First-principles data

DFT-r2SCAN predicts that KCu2Te2 (space group I4/mmm) has a magnetic moment of 0.00 μB/formula unit.